DFT results

| crystal | space group | method | remark | result | lab value |
|---|---|---|---|---|---|
| monoclinic Sr5Si2N6 | C2/c | HSE06 | - | calculated smallest valence-to-conduction band separation at the same k-point 2.64 eV | - |
| GaTi2V2S8 | Imm2 | HSE06 | - | calculated smallest valence-to-conduction band separation at the same k-point 0.95 eV | - |
| Ho4OsBr4 | C2/c | HSE06 | 4f levels left out | calculated smallest valence-to-conduction band separation at the same k-point 1.31 eV; calculated SOC-corrected band gap 1.14 eV; calculated smallest same-k valence-to-conduction gap with SOC 1.17 eV | - |
| SrMg3SiN4 | I41/a | HSE06 | - | calculated smallest valence-to-conduction band separation at the same k-point 4.11 eV; calculated SOC-corrected band gap 3.76 eV | band gap = 3.9 eV (approximate) |
| monoclinic MoCaF6 | C2/m | HSE06 | - | calculated smallest valence-to-conduction band separation at the same k-point 2.29 eV | - |
| tetragonal strontium copper tellurate | I4/mmm | HSE06 | - | calculated smallest valence-to-conduction band separation at the same k-point 3.55 eV; theoretical density 6.12 g cm⁻³; E_hull (compound itself excluded from the hull) 21 meV/atom | - |
| Ca6PdO8 | Fm-3m | HSE06 | - | calculated smallest valence-to-conduction band separation at the same k-point 3.27 eV; calculated SOC-corrected band gap 3.22 eV | - |
| trigonal AlTbTeO6 | P312 | HSE06 | 4f levels left out | calculated smallest valence-to-conduction band separation at the same k-point 5.76 eV; calculated SOC-corrected band gap 5.47 eV; calculated smallest same-k valence-to-conduction gap with SOC 5.76 eV | - |